Computed values

A randomly substituted solid solution of ZnSi0.5Ge0.5P2 (space group No. 122) was studied in DFT-r2SCAN, where its ΔH_mix equals 1.3 meV per atom, its mixing enthalpy interaction parameter equals 0.021 eV per shared site, its calculated density equals 3.80 g/cm³ and its relative excess volume V^E/V_Vegard equals 0.0 %. LiCr(PO4)F (space group No. 2) was studied in r2SCAN+U, where its effective hole mass along a direction 8 degrees from the crystallographic b axis equals 1.6 mₑ and its hole effective mass along a direction 18° from [111] equals 4.6 mₑ. glassy S-As (42 at.% As, balance S) was studied in r2SCAN+rVV10 (remark: a learned potential made the glass), where its high-frequency dielectric constant equals 6.35 and its ε(0) equals 9.20. Ag3SbTe3 (space group No. 161) was studied in r2SCAN+rVV10, where its V/N equals 28.5 Å^3/atom. The Cu_Ge defect in Ba2GeP2 (space group No. 14) (1 out of 8) was studied in DFT-r2SCAN, where its lattice constant a equals 8.614 Å, its b equals 9.590 Å, its c lattice constant equals 7.532 Å, its average distance from the dopant site to its 3 nearest neighbors equals 2.336 Å and its relative variation of the volume per atom equals -0.297 %. LuAu2O4 (space group No. 88) was studied in N12, where its computed energy band gap equals 0.00 eV. Rb2TaBr4Cl2 (space group C2/m) was studied in r2SCAN+rVV10, where its electron effective mass m_e* at 10° from a equals 2.7 mₑ, its electron effective mass at 10° from c* equals 5.2 mₑ and its m_e* along b equals 7.3 mₑ. The Pb_Ir defect in Sr4IrO6 (space group No. 167) (1 out of 4) was studied in DFT-HSE06 (remark: doubtful: it includes the strain energy of another functional's geometry), where its substitution energy E_sub equals 0.39 eV. Yb5Si3(10-11) (space group No. 193) (film 11.9 angstroms in thickness) was studied in DFT-r2SCAN (remark: doubtful), where its density of electronic states g(E) within roughly 0.2 eV on either side of the Fermi level equals 4.667 states/eV per atom. Within r2SCAN+U, Sr2BiCoO6 (space group No. 87) is found to have a shortest Co–O bond length of 1.90 Å, a shortest Bi–O bond length of 2.08 Å and a shortest Sr–O bond length of 2.58 Å. Within DFT-r2SCAN, Nd3TaO7 (space group Cmcm) is found to have an average electron effective mass of 1.90 mₑ. Within DFT-r2SCAN, ScZn2Si2 (space group No. 12) is found to have an avg. Im ε_inter for λ from 800 to 2500 nm of 26. Within r2SCAN+rVV10, a Fe(110)/Zr-terminated CaZrO3(010) stack is found to have an interfacial spacing d of 1.55 Å. ordered Y3Sc0.5In0.5N4 (space group No. 10) (-1% (100) biaxial strain) was studied in DFT-PBEsol, where its V/N equals 13.5 Å^3/atom. Zr4NiGa3 (space group Pmm2) was studied in DFT-r2SCAN (remark: metallic, and in good metals electrons carry most of the heat), where its ratio of bulk to shear moduli (K/G) equals 2.07, its longitudinal speed of sound equals 5.45 km s⁻¹, its speed of sound (transverse waves) equals 2.96 km s⁻¹, its average speed of sound equals 3.30 km s⁻¹, its Debye characteristic temperature equals 370 K and its theoretical minimum κ_L equals 0.90 W/(m·K). AuBr2Cl (space group No. 14) was studied in r2SCAN+rVV10, where its energy above the ground-state hull equals 8 meV per atom, its cohesive energy (E_coh) equals 2.28 eV atom⁻¹, its calculated density equals 5.59 g/cm³ and its formation enthalpy with spin-orbit coupling equals -0.264 eV atom⁻¹. Within DFT-PBEsol, Au3Sn (space group No. 44) is found to have an optical reflectance for 589 nm light of 72.86 %, a n(589 nm) of 2.072, an extinction coefficient k at 589 nm of 4.594, a n(193 nm) of 1.372 and an extinction coefficient k at 193 nm of 1.817. ZrPSe (space group No. 71) was studied in DFT-r2SCAN, where its V/N equals 19.4 Å^3/atom. BaSnRuO6 (space group P-31c) was studied in DFT-r2SCAN (remark: has imaginary modes; without LO-TO splitting), where its highest optical phonon frequency at Γ equals 697 cm^-1. K2Li3FeO4 (space group No. 14) was studied in DFT-HSE06, where its electronic dielectric constant equals 2.97, its index of refraction (n) equals 1.72, its n_max − n_min equals 0.014, its normal-incidence reflectance below the band gap equals 0.071 and its electronic polarizability volume equals 11.7 Å³ per formula unit. (NH4)2Mg3(SO4)3(OH)2·2H2O (space group No. 36) was studied in r2SCAN+rVV10, where its EFG V_zz (N) equals -0.57 ×10²¹ V/m², its (V_xx − V_yy)/V_zz at the N site equals 0.91, its N quadrupolar coupling constant C_Q (absolute value) equals 0.280 MHz and its highest NQR transition frequency for N equals 0.274 MHz. Ba2ZnAsP (space group No. 59) was studied in r2SCAN and r2SCAN+rVV10, where its electronic dielectric constant equals 9.43, its vibrational part of the static dielectric constant equals 11.0, its index of refraction (n) equals 3.07, its n_max − n_min equals 0.504, its normal-incidence reflectance below the band gap equals 0.259 and its electronic polarizability volume equals 26.0 Å³ per formula unit. Within HSE06 + spin-orbit coupling, holes in BiTeSe3 (space group P21/m) is found to have a (PF/τ)_max (300 K) of 0.19 ×10¹⁰ W/(m K² s) and a (PF/τ)_max (600 K) of 0.033 ×10¹⁰ W/(m K² s). Within DFT-r2SCAN, Sb2O(SO4)2 (space group P41212) is found to have a max. thickness-shear k² of 0.9 %, a largest thin-film piezoelectric coefficient e_31,f of 0.29 C/m2 and an energy harvesting figure of merit in the optimum orientation of 0.36 GPa.